r²SCAN run on Nb12Rh3Ir (Pmmm, No. 47) finished: elastic constant C11 = 417 GPa, elastic constant C12 = 120 GPa, elastic constant C13 = 120 GPa, elastic constant C22 = 417 GPa, elastic constant C23 = 119 GPa, elastic constant C33 = 415 GPa